Simulation summary

With r2SCAN, we obtain for the dilute limit of Zn doping in CrB-type niobium monoboride an E_sol(Zn_Nb) of 2.28 eV, a ΔH_sol(Zn on Nb site) at saturation of 2.28 eV, a volume change per Zn atom substituting for Nb of -1.8 Å^3 and a Zn_Nb–vacancy binding energy of 0.62 eV.